| formula | symmetry | functional | remark | result |
|---|---|---|---|---|
| trigonal Cs3Sb2Br9 | P-3m1 | r2SCAN+rVV10 | - | total spin moment 0.00 μB per formula unit |
| cubic LiTiAl6 | Fm-3m | r²SCAN | - | total spin moment 0.00 μB/formula unit |
| Mg14ZnMnO16 | P4/mmm | r2SCAN+U | - | total magnetic moment 0.00 μB per formula unit |
| orthorhombic MgReB4 | Pbam | r²SCAN | - | total spin moment 0.00 μB per formula unit |
| monoclinic Ca3Ti8S16 | C2/m | r²SCAN | - | net magnetic moment 5.99 μB per formula unit |
| Co5AlCu | I4mm | HSE | another spin order may be lower | net magnetic moment 8.80 μB/formula unit |
| hexagonal HfZrN2 | P63/mmc | r²SCAN | - | net moment 0.00 μB/formula unit |
| orthorhombic La3Al | Pnma | r²SCAN | - | total magnetic moment per formula unit 0.00 μB |